DFT results

Within r²SCAN, the lithium chromium sulfide LiCrS₂ (space group P-3m1) is found to have a vibrational entropy (50 K) of 3.2 J/(mol K), a vibrational entropy (100 K) of 18.0 J/(mol K), a vibrational entropy (200 K) of 58.4 J/(mol K), a vibrational entropy (298 K) of 91.2 J/(mol K), a vibrational entropy (600 K) of 156.4 J/(mol K) and a vibrational entropy (1000 K) of 206.0 J/(mol K).